Calculated properties

With r2SCAN+D4, we obtain for trigonal HfIr₃Te₂ (space group P3̄m1) a formation energy of -0.09 eV per atom. Calculations on LiBaAs (space group P-6m2) with r2SCAN+rVV10 yield a rms displacement along one axis at 0 K (Li) of 0.088 Å, a rms displacement along one axis at 0 K (Ba) of 0.041 Å and a rms displacement along one axis at 0 K (As) of 0.047 Å.